Formula, Space group, Functional, Result
Ti9S10, P63/mmc, r2SCAN+rVV10, conventional cell volume (38 atoms) 585.6 Å³
Y2Si3Al3, Pmmm, MACE-MPA-0 (machine-learned potential), unit cell volume 147.2 Å³; number of formula units Z 1; volume per atom 18.40 Å³
CaIrGa6, P4/mmm, DFT-r2SCAN, unit cell volume (8 atoms) 149.4 Å³
D022 TaPd3, I4/mmm, PET-OMAD-S (machine-learned potential), cell volume V 119.3 Å³; number of atoms in the cell 8
InGaAl2N4, P3m1, SCAN+rVV10, unit cell volume (8 atoms) 94.44 Å³
langasite-type Ca3Ga3Si2TaO14, -, PBE0, volume of the unit cell (Z = 1) 285.0 Å³
2H-GaSb, -, PET-MAD-S 1.6+D3(BJ) (machine-learned potential), unit-cell volume 113.7 Å³; number of formula units Z 2
Li2PtGe2Si, Cmcm, DFT-r2SCAN, unit cell volume 377.5 Å³; number of atoms in the cell 24; volume per atom 15.73 Å³